Ti2TaRh [#123] was studied in DFT (r2SCAN), where its states at the Fermi level per eV per atom of its element (Ti 3d) equals 0.91, its states at the Fermi level per eV per atom of its element (Ta 5d) equals 0.68 and its states at the Fermi level per eV per atom of its element (Rh 4d) equals 0.41.